Simulation summary

Ti3Ni2Ru (P4/mmm)
functional: r²SCAN
interband ε$_{2}$ averaged over 800–2500 nm: 37

ZrRh$_{4}$Zn$_{2}$Al (P4/mmm)
functional: r²SCAN
interband ε$_{2}$ averaged over 800–2500 nm: 25

Hf2AuAl3 (R-3m)
functional: r²SCAN
interband ε$_{2}$ averaged over 800–2500 nm: 33

Ca$_{2}$Ga$_{3}$Al$_{4}$Ge (P-4m2)
functional: r²SCAN
interband ε$_{2}$ averaged over 800–2500 nm: 20